r2SCAN with the coupling to phonons gives NiSc$_{4}$Tc$_{3}$ (space group Im$\bar{3}$m) (spin-orbit: if heavy) a γ (r2SCAN, with SOC correction if any) of 55.81 mJ/(mol K²). r2SCAN with the coupling to phonons gives ZrNb3In2C2 (space group P3m1) a γ (r2SCAN, with SOC correction if any) of 8.18 mJ/(mol K²).